| crystal | space group | system | theory | remark | result |
|---|---|---|---|---|---|
| monoclinic C₁₁H₁₆BNO₄ | P2₁, no. 4 | - | r2SCAN+rVV10 | - | m*_h,a 1.8 mₑ; m_h* (∥ b) 23 mₑ |
| cubic LaB₆(111)/hexagonal Ti(0001) | - | - | r2SCAN+rVV10 | - | work of interfacial separation 4.08 J m-2; minimum interfacial distance 2.40 Å; contact potential difference -0.784 eV |
| MgAlO(PO4) | P21/c | at 600 K | r2SCAN | - | κ_L ∥ a (within one 100 nm grain) 3.3 W/(m·K); b-axis lattice thermal conductivity of a single 100 nm grain 3.5 W/(m·K); single-grain lattice thermal conductivity κ_l (c axis, 100 nm grain) 3.9 W/(m·K) |
| Y2Se3 | Fddd | La on Y's site, site 16g at 0.12 0.12 0.38, in the growth that favours it most | r2SCAN+rVV10 with HSE06 band edges | - | E_form at the VBM (q = 0) 0.58 eV |
| orthorhombic Ru₂GeAs | Pmc2₁, no. 26 | - | r2SCAN | - | ħω_p (intraband, unscreened) 2.61 eV; minimum Drude plasma frequency over polarization directions 1.90 eV; lowest plasmon frequency 21.71 eV; solar absorptance at zero transmittance 52 %; luminous transmittance of a 10 nm thick film 23 %; energy width ΔE of the hyperbolic window 0.05 eV |
| CaCuFeGe2 | I-4m2 | -1.2% biaxial strain in the (001) plane | optB88-vdW | not the ground state | DOS within ~0.2 eV of E_F 0.729 states/eV per atom; spin polarization P close to the Fermi level -26.64 %; maximum local spin moment 1.795 Bohr magnetons |
| brown phase BaNd₂CuO₅ | - | at a temperature of 600 K | r2SCAN | - | lattice component of thermal conductivity (κ_l) 2.1 W/(m·K); isotopically pure lattice thermal conductivity 2.1 W/(m·K); κ_ph with boundary scattering for 100 nm grains 1.9 W/(m·K); lattice contribution to the thermal diffusivity 0.77 mm²/s; volumetric heat capacity at constant volume 2.71 MJ/(m³ K); heat-capacity-weighted mean anharmonic linewidth relative to frequency (%) 5.9 |
| tetragonal CaIn₂Te₄ | P4/nbm, no. 125 | - | r2SCAN | - | volume 34.7 Å3/atom |
| monoclinic IrCu₂ | C2/m, no. 12 | - | r2SCAN | - | ρλ along the worst axis 17.0 ×10⁻¹⁶ Ω m² |
| amorphous Fe₈₇B₁₃ | - | - | r2SCAN | a learned potential made the glass | material density 7.46 g/cm³ |
| RhPd2 | Immm | - | r2SCAN | - | enthalpy of formation 0.06 eV per atom |
| orthorhombic As₂SiO₅ | Cmc2₁, no. 36 | - | HSE06 | doubtful: this method may have relaxed the cell to another structure than the given one | calculated band-gap energy 4.84 eV |